First-principles data

When YInTe2 (space group Amm2) is calculated with r2SCAN+rVV10 shifted to the HSE06 gap, the theoretical offset of the absorption onset above the band gap is 0.10 eV, the α_direct at λ = 589 nm is 52 per μm and the ideal solar conversion efficiency of a 0.5 micron thick PV cell without phonon-assisted absorption is 5.4 %.

When KMoCl5 (space group C2/c) is calculated with r2SCAN+U+rVV10 shifted to the HSE06 gap, the theoretical offset of the absorption onset above the band gap is 0.04 eV, the direct-transition absorption onset at α = 10 × 10⁴ cm⁻¹ is 2.60 eV, the α_direct at λ = 589 nm is 1.4 per μm and the ideal solar conversion efficiency of a 0.5 micron thick PV cell without phonon-assisted absorption is 23.9 %.

We ran r2SCAN+rVV10 shifted to the HSE06 gap on Tl2CaNb2O7 (space group C2/m) and found that its theoretical offset of the absorption onset above the band gap is 1.58 eV, its direct-transition absorption onset at α = 10 × 10⁴ cm⁻¹ is 4.16 eV, its α_direct at λ = 589 nm is 0.00 per μm and its ideal solar conversion efficiency of a 0.5 micron thick PV cell without phonon-assisted absorption is 0.1 %.

When Cs3Pb2I3Br4 (space group Immm) is calculated with r2SCAN+rVV10 shifted to the HSE06 gap, the theoretical offset of the absorption onset above the band gap is 0.00 eV, the direct-transition absorption onset at α = 10 × 10⁴ cm⁻¹ is 2.94 eV, the α_direct at λ = 589 nm is 0.00 per μm and the ideal solar conversion efficiency of a 0.5 micron thick PV cell without phonon-assisted absorption is 14.5 %.